{"formula": "Mg2TaIr3", "sg": "Cmmm", "xc": "DFT-r2SCAN", "imaginary part of the dielectric constant due to interband transitions at 0.5 eV": 54, "imaginary part of the dielectric constant due to interband transitions at 0.75 eV": 40, "imaginary part of the dielectric constant due to interband transitions at 1 eV": 36, "imaginary part of the dielectric constant due to interband transitions at 1.25 eV": 31, "imaginary part of the dielectric constant due to interband transitions at 1.5 eV": 27, "imaginary part of the dielectric constant due to interband transitions at 2 eV": 20}
{"formula": "Sr3Ir4Ge4", "sg": "Immm", "xc": "DFT-r2SCAN", "imaginary part of the dielectric constant due to interband transitions at 3 eV": 9.8, "imaginary part of the dielectric constant due to interband transitions at 5 eV": 4.9}
{"formula": "orthorhombic TiPd6Au5", "sg": "No. 65", "xc": "DFT-r2SCAN", "imaginary part of the dielectric constant due to interband transitions at 3 eV": 13, "imaginary part of the dielectric constant due to interband transitions at 5 eV": 5.6}
{"formula": "TiV2", "sg": "I4/mmm", "xc": "DFT-r2SCAN", "imaginary part of the dielectric constant due to interband transitions at 0.5 eV": 61, "imaginary part of the dielectric constant due to interband transitions at 0.75 eV": 45, "imaginary part of the dielectric constant due to interband transitions at 1 eV": 35, "imaginary part of the dielectric constant due to interband transitions at 1.25 eV": 27, "imaginary part of the dielectric constant due to interband transitions at 1.5 eV": 22, "imaginary part of the dielectric constant due to interband transitions at 2 eV": 20}